{"formula": "Sc2IrPd3Si4", "sg": "P-4m2, #115", "case": "point defect V_Si (q = 0) (site 2 of 3), pure-element reservoirs, 40-atom supercell", "xc": "r2SCAN+SOC", "remark": "doubtful: it includes the strain energy of another functional's geometry", "defect formation energy [eV]": 1.08}
{"formula": "calcium silicon nitride", "sg": "I-42d, #122", "xc": "DFT (r2SCAN)", "distance to the next valence band [eV]": 0.00}
{"formula": "NaI2", "sg": "C2/c, #15", "xc": "r2SCAN+rVV10", "quadrupole coupling size (I) [MHz]": 1095, "highest NQR line (I) [MHz]": 328}
{"formula": "CaTi2O4", "sg": "Cmcm, #63", "case": "u: 6.5, double counting: following, bands: r2scan, kelvin: 600", "xc": "r2SCAN+DMFT at 600 K with U = 6.5 eV", "magnetic ions' share of the states at the poorer edge of the gap by DMFT, taken as 0 if there is no gap or a wide band sets it [%]": 92}